| compound | symmetry | functional | result |
|---|---|---|---|
| stannite-type CZTS | - | GGA-PBE | cell volume 327.9 Å³; number of atoms in the cell 16 |
| KSbI4 | C2/m | rev-vdW-DF2 | volume of the conventional unit cell 511.3 Å³; number of formula units Z 2 |
| LaPb3 | Pm-3m, cubic | SCAN | unit cell volume 118.9 Å³; number of atoms in the cell 4 |
| BaCaGeTe4 | I-4, tetragonal | r2SCAN+rVV10 | volume of the conventional unit cell 506.9 Å³; number of atoms in the cell 14 |
| hcp scandium | - | GGA-PBEsol | volume of the unit cell (2 atoms) 47.32 Å³; volume per atom 23.66 Å³ |
| NbO4Zr | P4/nbm, tetragonal | GGA-PBE | unit cell volume (12 atoms) 135.2 Å³; volume per atom 11.27 Å³ |
| Hf7N16Sr8Zr | C2/m, monoclinic | r2SCANh | cell volume 912.6 Å³; number of atoms in the cell 64; volume per atom 14.26 Å³ |
| dicobalt germanide (Co2Ge) | Pnma, orthorhombic | PET-OMat-S (machine-learned potential) | unit cell volume (12 atoms) 139.0 Å³ |
| La2YFe3Si6 | C2/m | MS0 | unit cell volume 416.8 Å³; number of formula units Z 2 |
| B2 NbRu | - | GGA-PBEsol | unit cell volume 30.96 Å³; number of formula units Z 1 |
| B4CoFePd2 | Pm, monoclinic | DFT-LDA | unit cell volume (Z = 1) 69.32 Å³ |
| Ni2Pt2V | C2/m, monoclinic | optB88-vdW | unit cell volume (10 atoms) 132.2 Å³ |
| Cr3Nb3Ta | P6mm, hexagonal | PET-OMat-S (machine-learned potential) | volume of the unit cell 109.3 Å³; number of atoms in the cell 7; volume per atom 15.62 Å³ |
| MgRh4Zn5 | C2/m, monoclinic | r²SCAN | unit cell volume 272.8 Å³; number of formula units Z 2 |
| C4TaV3 | Pm-3m, cubic | r²SCAN | unit cell volume 76.94 Å³; number of formula units Z 1; volume per atom 9.617 Å³ |
| Cs5Sr2Sb3 | I4/mmm | AM05 | volume of the conventional unit cell (Z = 2) 959.2 Å³ |